DFT results

Crystal, expt., Method, Calculated band gap Eg [eV]
rock-salt MnTe, "MnTe (NiAs type, P63/mmc): optical gap 1.3 eV (bulk, p-d transition)", HSE, 0.94